monoclinic TlBaOBr in C2/m, #12 | rev-vdW-DF2 | volume of the unit cell 500.5 Å³ | number of atoms in the cell 16
cubic AgTlInAlF<sub>6</sub> in F-43m, #216 | r2SCAN | volume of the conventional unit cell 610.8 Å³ | number of formula units Z 4
monoclinic Cu<sub>2</sub>Al<sub>2</sub>S<sub>3</sub>Te in C2, #5 | HSE06 | unit cell volume 330.4 Å³ | number of formula units Z 2
trigonal Sr<sub>2</sub>TeCl<sub>2</sub> in P-3m1, #164 | r2SCAN+rVV10 | volume of the unit cell 158.7 Å³ | number of atoms in the cell 5
monoclinic KHCl<sub>2</sub> in C2/c, #15 | PBEsol | unit-cell volume (Z = 4) 421.8 Å³ | volume per atom 26.36 Å³
trigonal YbZn<sub>2</sub>Sb<sub>2</sub> in P-3m1, #164 | r2SCAN | unit cell volume 125.0 Å³ | number of atoms in the cell 5 | volume per atom 25.00 Å³
triclinic strontium hexaborate in P1, #1 | r2SCAN+rVV10 | volume of the unit cell (17 atoms) 180.5 Å³
Mn6NiRh in P4/mmm | r2SCAN | unit cell volume 107.4 Å³ | number of atoms in the cell 8
Pd2C in Amm2 | r2SCAN | conventional cell volume (18 atoms) 226.6 Å³
rhombohedral TiSn<sub>3</sub>S<sub>4</sub>Se<sub>4</sub> in R3m, #160 | PBEsol | unit cell volume (hexagonal axes, 36 atoms) 855.4 Å³ | volume per atom 23.76 Å³
hexagonal CuIn<sub>2</sub>SnO<sub>6</sub> in P-6m2, #187 | r2SCAN | unit-cell volume 125.5 Å³ | number of atoms in the cell 10 | volume per atom 12.55 Å³
tetragonal CdSnGe<sub>2</sub>O<sub>4</sub> in P4mm, #99 | rev-vdW-DF2 | unit cell volume 121.3 Å³ | number of formula units Z 1
hexagonal Hf<sub>2</sub>CdC in P6<sub>3</sub>/mmc, #194 | r2SCAN | unit cell volume (Z = 2) 140.3 Å³
orthorhombic Li<sub>2</sub>CdSiSe<sub>4</sub> in Pnma, #62 | r2SCAN | unit cell volume 794.2 Å³ | number of formula units Z 4
rock-salt AlSb in Fm-3m | PBEsol | unit cell volume 191.5 Å³ | number of formula units Z 4 | volume per atom 23.94 Å³
cubic spinel cobalt ferrite | SevenNet-l3i5 (machine-learned potential) | volume of the unit cell 623.5 Å³ | number of formula units Z 8
WMo3 in Cmmm | EAM (force field) | unit cell volume (8 atoms) 125.8 Å³
LiGaSe2 in P-4m2 | PET-MAD-S 1.6 (machine-learned potential) | cell volume V (4 atoms) 92.41 Å³
rhombohedral K<sub>2</sub>NaAsI<sub>6</sub> in R3, #146 | r2SCAN+rVV10 | cell volume V (hexagonal axes) 1172 Å³ | number of formula units Z 3 | volume per atom 39.06 Å³
orthorhombic HgCdSBr in Cmmm, #65 | LDA | volume of the unit cell 806.7 Å³ | number of formula units Z 8
trigonal KSc<sub>12</sub>Hf<sub>6</sub>C<sub>8</sub>N<sub>7</sub>Cl<sub>6</sub> in P31m, #157 | r2SCAN | volume of the conventional unit cell 604.0 Å³ | number of atoms in the cell 40
half-Heusler MgNiSb | PBEsol | volume of the unit cell 217.4 Å³ | number of formula units Z 4
tetragonal Nb<sub>4</sub>Pd<sub>3</sub>P<sub>8</sub> in P-4m2, #115 | SevenNet-0 (machine-learned potential) | unit cell volume 233.5 Å³ | number of formula units Z 1 | volume per atom 15.56 Å³
rhombohedral Sn<sub>2</sub>S<sub>3</sub>Se in R-3m, #166 | MACE-MPA-0+D3(BJ) (machine-learned potential) | conventional cell volume (hexagonal axes) 845.5 Å³ | number of formula units Z 6